First-principles data

Crystal; Space group; Functional; Result
ErFeB4; Pbam; r2SCAN; "electrons per atom (filled shells, Er 5d) 2.1; band centre from the Fermi level (filled shells, Er 5d) -4.44 eV; electrons per atom (filled shells, Fe 3d) 6.7; band centre from the Fermi level (filled shells, Fe 3d) -2.55 eV; electrons per atom (filled shells, B 2p) 2.5; band centre from the Fermi level (filled shells, B 2p) -4.69 eV"
V12Pt3Al; Pmmm; r2SCAN; "electrons per atom (filled shells, V 3d) 4.0; band centre from the Fermi level (filled shells, V 3d) -1.77 eV; electrons per atom (filled shells, Pt 5d) 8.7; band centre from the Fermi level (filled shells, Pt 5d) -4.96 eV; electrons per atom (filled shells, Al 3p) 2.6; band centre from the Fermi level (filled shells, Al 3p) -2.89 eV"
Cs2Dy2US6; C2/m; r2SCAN+rVV10; "electrons per atom (filled shells, S 3p) 4.8; band centre from the valence band top (filled shells, S 3p) -2.66 eV"
C6H10HgO2; P21/c; r2SCAN+rVV10; "electrons per atom (filled shells, Hg 5d) 9.8; band centre from the valence band top (filled shells, Hg 5d) -5.54 eV; electrons per atom (filled shells, H 1s) 0.6; band centre from the valence band top (filled shells, H 1s) -5.06 eV; electrons per atom (filled shells, C 2p) 2.9; band centre from the valence band top (filled shells, C 2p) -4.84 eV"
La3NiGa3Sn2; P-62m; r2SCAN; "electrons per atom (filled shells, Sn 5p) 2.7; band centre from the Fermi level (filled shells, Sn 5p) -1.99 eV"
HfAgGe; I4/mmm; r2SCAN; "electrons per atom (filled shells, Hf 5d) 3.1; band centre from the Fermi level (filled shells, Hf 5d) -2.43 eV; electrons per atom (filled shells, Ag 4d) 9.8; band centre from the Fermi level (filled shells, Ag 4d) -5.30 eV; electrons per atom (filled shells, Ge 4s) 1.4; band centre from the Fermi level (filled shells, Ge 4s) -9.27 eV"
Mn5SnO8; C2; r2SCAN+U; "electrons per atom (filled shells, O 2p) 5.1; band centre from the valence band top (filled shells, O 2p) -4.43 eV"
DyNiAl; P-62m; r2SCAN; "electrons per atom (filled shells, Dy 5d) 2.3; band centre from the Fermi level (filled shells, Dy 5d) -2.28 eV; electrons per atom (filled shells, Ni 3d) 8.9; band centre from the Fermi level (filled shells, Ni 3d) -1.96 eV; electrons per atom (filled shells, Al 3p) 2.3; band centre from the Fermi level (filled shells, Al 3p) -2.68 eV"
Ti(PO4)F; C2/c; r2SCAN; "electrons per atom (filled shells, F 2p) 5.5; band centre from the valence band top (filled shells, F 2p) -4.14 eV"
Pd12In3Sn; P4/mmm; r2SCAN; "electrons per atom (filled shells, Pd 4d) 9.4; band centre from the Fermi level (filled shells, Pd 4d) -2.51 eV; electrons per atom (filled shells, In 5s) 1.1; band centre from the Fermi level (filled shells, In 5s) -5.94 eV; electrons per atom (filled shells, In 5p) 1.9; band centre from the Fermi level (filled shells, In 5p) -3.60 eV"
Sr3Co2NbO9; C2; r2SCAN+U; "electrons per atom (filled shells, Co 3d) 6.8; band centre from the valence band top (filled shells, Co 3d) -4.89 eV; electrons per atom (filled shells, Nb 4d) 2.6; band centre from the valence band top (filled shells, Nb 4d) -4.17 eV; electrons per atom (filled shells, O 2p) 5.1; band centre from the valence band top (filled shells, O 2p) -2.58 eV"
Zr3Al; Pm-3n; r2SCAN; "electrons per atom (filled shells, Zr 4d) 3.1; band centre from the Fermi level (filled shells, Zr 4d) -1.43 eV; electrons per atom (filled shells, Al 3p) 2.5; band centre from the Fermi level (filled shells, Al 3p) -2.14 eV"
ScZrPt2Sn2; R3m; r2SCAN; "electrons per atom (filled shells, Sn 5s) 1.4; band centre from the Fermi level (filled shells, Sn 5s) -7.38 eV; electrons per atom (filled shells, Sn 5p) 3.1; band centre from the Fermi level (filled shells, Sn 5p) -2.46 eV"
SrCrThN4; P21/m; r2SCAN; "electrons per atom (filled shells, Cr 3d) 4.2; band centre from the valence band top (filled shells, Cr 3d) -3.27 eV; electrons per atom (filled shells, Th 6d) 1.6; band centre from the valence band top (filled shells, Th 6d) -2.66 eV; electrons per atom (filled shells, Th 5f) 0.6; band centre from the valence band top (filled shells, Th 5f) -1.46 eV"
CsCuRuF6; C2/c; r2SCAN; "electrons per atom (filled shells, F 2p) 5.6; band centre from the valence band top (filled shells, F 2p) -5.54 eV"
Lu5As2O10Cl; C2/m; r2SCAN; "electrons per atom (filled shells, As 4p) 1.7; band centre from the valence band top (filled shells, As 4p) -4.39 eV; electrons per atom (filled shells, O 2p) 4.9; band centre from the valence band top (filled shells, O 2p) -3.17 eV; electrons per atom (filled shells, Cl 3p) 5.5; band centre from the valence band top (filled shells, Cl 3p) -2.30 eV"
BaRuIn4; Pmma; r2SCAN; "electrons per atom (filled shells, In 5p) 2.1; band centre from the Fermi level (filled shells, In 5p) -2.66 eV"
MgGeSe2; P-3m1; r2SCAN; "electrons per atom (filled shells, Ge 4s) 2.0; band centre from the valence band top (filled shells, Ge 4s) -6.97 eV; electrons per atom (filled shells, Ge 4p) 1.8; electrons per atom (filled shells, Se 4p) 4.9; band centre from the valence band top (filled shells, Se 4p) -3.03 eV"
TlAlO2; R32; r2SCAN; "electrons per atom (filled shells, Tl 6s) 1.7; band centre from the valence band top (filled shells, Tl 6s) -3.44 eV; electrons per atom (filled shells, Tl 6p) 0.7; band centre from the valence band top (filled shells, Tl 6p) -3.25 eV; electrons per atom (filled shells, Al 3p) 0.7; band centre from the valence band top (filled shells, Al 3p) -4.20 eV"
HfZrFeRh; F-43m; r2SCAN; "electrons per atom (filled shells, Hf 5d) 3.0; band centre from the Fermi level (filled shells, Hf 5d) -2.60 eV; electrons per atom (filled shells, Zr 4d) 3.0; band centre from the Fermi level (filled shells, Zr 4d) -2.60 eV; electrons per atom (filled shells, Fe 3d) 6.9; band centre from the Fermi level (filled shells, Fe 3d) -1.70 eV"
Nb3ZnC2; P63/mmc; r2SCAN; "electrons per atom (filled shells, Nb 4d) 4.1; band centre from the Fermi level (filled shells, Nb 4d) -3.39 eV; electrons per atom (filled shells, Zn 3d) 9.9; band centre from the Fermi level (filled shells, Zn 3d) -6.77 eV; electrons per atom (filled shells, C 2p) 3.2; band centre from the Fermi level (filled shells, C 2p) -4.65 eV"
TlCuTcF6; P312; r2SCAN; "electrons per atom (filled shells, Tc 4d) 4.6; band centre from the valence band top (filled shells, Tc 4d) -5.19 eV; electrons per atom (filled shells, F 2p) 5.6; band centre from the valence band top (filled shells, F 2p) -6.52 eV"
Sr3Ga3Al2; Cmcm; r2SCAN; "electrons per atom (filled shells, Ga 4s) 1.3; band centre from the Fermi level (filled shells, Ga 4s) -6.05 eV; electrons per atom (filled shells, Ga 4p) 2.7; band centre from the Fermi level (filled shells, Ga 4p) -1.86 eV; electrons per atom (filled shells, Al 3p) 2.4; band centre from the Fermi level (filled shells, Al 3p) -2.55 eV"
K2NpSnO6; Fm-3m; r2SCAN+U; "electrons per atom (filled shells, K 3p) 6.0; band centre from the valence band top (filled shells, K 3p) -11.22 eV; electrons per atom (filled shells, Np 6d) 1.8; band centre from the valence band top (filled shells, Np 6d) -2.86 eV; electrons per atom (filled shells, Np 5f) 3.5; band centre from the valence band top (filled shells, Np 5f) -1.41 eV"